Computed values

MnN [R3m] by HSE06 → unit cell volume (hexagonal axes, Z = 3) 69.90 Å³
Cs5AgI4 [I4/mmm] by r2SCAN+D4 → conventional cell volume 1149 Å³, number of formula units Z 2, volume per atom 57.46 Å³
Mg2Zn16Ga [R3m, #160] by r2SCAN → volume of the conventional unit cell (hexagonal axes, Z = 3) 876.7 Å³
Ti3Pd7 [C2/m, #12] by r2SCAN → cell volume V (20 atoms) 298.4 Å³
Ta3W [Cmcm, #63] by MS-B86bl → unit-cell volume (16 atoms) 274.6 Å³
MgRuGa [Cmcm, #63] by HSE06 → unit cell volume (12 atoms) 188.1 Å³, volume per atom 15.68 Å³
LiBeN [P21/c, #14] by r2SCAN → conventional cell volume (12 atoms) 100.8 Å³, volume per atom 8.400 Å³
VReSi4 [P21/m] by r2SCAN → unit cell volume 160.3 Å³, number of atoms in the cell 12, volume per atom 13.36 Å³
BiSb2Te3 [P-3m1, #164] by r2SCAN+rVV10 → cell volume (Z = 2) 399.2 Å³
FrAg2CuSe2 [C2/m, #12] by HSE06 → cell volume (Z = 2) 423.0 Å³
Ag2GeTe3 [Cc, #9] by SevenNet-0 (machine-learned potential) → unit-cell volume 778.0 Å³, number of atoms in the cell 24
FePt8Ga7Sn8 [F-43m, #216] by r2SCAN → conventional cell volume 1908 Å³, number of formula units Z 4
sodium bromide [P42/mnm, #136] by r2SCAN → unit cell volume (Z = 4) 290.1 Å³
rhombohedral tungsten disulfide by GFN1-xTB (tight binding) (remark: doubtful: it relaxed to a cell whose proportions differ from the given one's by over 8%) → unit cell volume (hexagonal axes) 152.5 Å³, number of atoms in the cell 9
Cs2KInCl4 [P2/m, #10] by PBEsol → volume of the conventional unit cell 284.0 Å³, number of atoms in the cell 8, volume per atom 35.50 Å³
Ba3In2P4 [C2/c, #15] by r2SCAN+D4 → volume of the unit cell (Z = 4) 1083 Å³
SrNiPtGe2 [I-4m2, #119] by r2SCAN → unit cell volume (Z = 2) 189.5 Å³
Cd2Zn3Se3Te2 [R3m, #160] by PBEsol → unit cell volume (hexagonal axes) 806.3 Å³, number of atoms in the cell 30
rutile-type zirconia by MACE-MPA-0 (machine-learned potential) → unit cell volume (6 atoms) 79.98 Å³
AgHg5Cu [I4mm, #107] by PBEsol → unit cell volume (14 atoms) 274.4 Å³
FeNiB2 [P21/m, #11] by PET-OMat-S (machine-learned potential) → volume of the conventional unit cell (Z = 2) 63.56 Å³, volume per atom 7.944 Å³
Hf2Ti2CN3 [R-3m, #166] by PET-MAD-S 1.6 (machine-learned potential) → cell volume V (hexagonal axes, 24 atoms) 259.7 Å³
Ca3TiAl2O9 [P-3m1, #164] by MACE-MPA-0 (machine-learned potential) → unit cell volume (15 atoms) 165.3 Å³, volume per atom 11.02 Å³
Ir2Si [Pnma, #62] by PBEsol → cell volume (Z = 4) 160.1 Å³, volume per atom 13.34 Å³
ScSiTe3 [R-3, #148] by r2SCAN+D3(BJ) → conventional cell volume (hexagonal axes, 30 atoms) 913.8 Å³
InSbSe [Pm, #6] by r2SCAN+D3(BJ) → volume of the unit cell 201.0 Å³, number of atoms in the cell 6
TbNiAl2 [Cmcm, #63] by r2SCAN → conventional cell volume (Z = 4) 283.7 Å³
MgZrSnO4 [P21/c, #14] by r2SCAN+rVV10 → unit cell volume (56 atoms) 725.2 Å³
Cs4Sr4AsPBi2 [I4mm, #107] by PBEsol → unit cell volume (24 atoms) 1040 Å³, volume per atom 43.32 Å³
HfZrTiS2Se4 [P-1, #2] by r2SCAN+D3(BJ) → cell volume V (Z = 2) 420.2 Å³
Hf4Ta2TlPbB8 [Imm2, #44] by r2SCAN → volume of the unit cell (32 atoms) 427.5 Å³
Sn6BiAs3 [R-3m, #166] by PET-OMat-S (machine-learned potential) → cell volume V (hexagonal axes) 1000 Å³, number of formula units Z 3